{"compound": "PtTaSe₅", "space_group": "Cmcm", "method": "r²SCAN+rVV10", "energy above hull [meV/atom]": 24, "cohesive energy [eV/atom]": 4.60, "states at Fermi level [per eV per atom]": 0.20, "unenhanced Sommerfeld coefficient [mJ/(mol K²)]": 3.29, "density [g/cm³]": 8.04, "formation energy with spin-orbit coupling [eV/atom]": -0.597}
{"compound": "Y₃NdCe₂N₆", "space_group": "C2/m", "method": "DFT (r2SCAN)", "energy above hull [meV/atom]": 16, "states at Fermi level [per eV per atom]": 0.34, "unenhanced Sommerfeld coefficient [mJ/(mol K²)]": 9.5, "density [g/cm³]": 6.87, "net moment without the 4f moments of Nd [μB per formula unit]": 0.00}
{"compound": "TiAuGa2", "space_group": "Cmcm", "method": "DFT (r2SCAN)", "energy above hull [meV/atom]": 75, "cohesive energy [eV/atom]": 3.79, "states at Fermi level [per eV per atom]": 0.25, "unenhanced Sommerfeld coefficient [mJ/(mol K²)]": 2.32, "density [g/cm³]": 9.79, "formation energy with spin-orbit coupling [eV/atom]": -0.358}
{"compound": "NiPd3Zn", "space_group": "C2/c", "method": "DFT (r2SCAN)", "energy above hull [meV/atom]": 60, "cohesive energy [eV/atom]": 3.92, "states at Fermi level [per eV per atom]": 0.74, "unenhanced Sommerfeld coefficient [mJ/(mol K²)]": 8.75, "density [g/cm³]": 10.65}